Computed values

PBE0, Reuss's bound, as under hydrostatic pressure run on CuSe3Br (space group Pmna) finished: B_0 = 13 GPa
r2SCAN run on MnFe2 (space group Fd-3m) finished: B_0 = 123 GPa